PtAlO₂ (R3̄m, #166)
functional: r2SCAN meta-GGA
mean Bader charge (Pt): 0.44 e
mean Bader charge (Al): 2.59 e
mean Bader charge (O): -1.51 e

GeS₂F₁₂ (Pnnm, #58)
functional: r2SCAN+rVV10
mean Bader charge (Ge): 2.80 e
mean Bader charge (S): 2.81 e
mean Bader charge (F): -0.70 e

K2HgCdF6 (P21/c)
functional: r2SCAN meta-GGA
mean Bader charge (K): 0.90 e
mean Bader charge (Hg): 1.32 e
mean Bader charge (Cd): 1.49 e
mean Bader charge (F): -0.77 e

Ag₂CuGaSe₄ (I4̄, #82)
functional: r2SCAN meta-GGA
mean Bader charge (Ag): 0.36 e
mean Bader charge (Cu): 0.51 e
mean Bader charge (Ga): 1.05 e
mean Bader charge (Se): -0.57 e